Formula  Functional  Remark  Result
hexagonal Hf5Si3(0001)/orthorhombic ZrTe5(010) junction  r2SCAN+rVV10  -  work of separation 2.07 J/m²; shortest distance across 2.79 Å; contact potential -1.33 eV
orthorhombic ScAlN2(010) [wurtzite (10-10)]/SnSe(010) (Cmcm) junction  r2SCAN+rVV10  -  work of separation 1.27 J/m²; shortest distance across 2.19 Å; interface dipole -1.50 eV
cubic CoSi2(111)/tetragonal ZrO2(101) junction  r2SCAN+rVV10  this method failed a lab check: work of separation  work of separation 1.87 J/m²
Cmcm CaTi2O4(010) on P21/c SrBiO3(011)  r2SCAN+rVV10  this method failed a lab check: work of separation  work of separation 3.28 J/m²
Al3Sc(111) in contact with SrHfO3(001) (orthorhombic perovskite type)  r2SCAN+rVV10  this method failed a lab check: a work of adhesion's change between two substrates  work of separation 1.33 J/m²; work of adhesion (at most twice the metal's surface energy) 1.33 J/m²; contact angle 96.6 degrees
cubic ScPt3(111)/α-AlAsO4(0001) junction  r2SCAN+rVV10  this method failed a lab check: work of separation  work of separation 1.32 J/m²
cubic RuAl(100)/orthorhombic PbCl2(001) junction, coincidence cell 4  r2SCAN+rVV10  this method failed a lab check: work of separation  work of separation 1.42 J/m²
tetragonal CdSiAs2(101)/tetragonal CdGeAs2(101) junction, coincidence cell 2  r2SCAN+rVV10  -  work of separation 1.47 J/m²; shortest distance across 2.36 Å; interface dipole 0.02 eV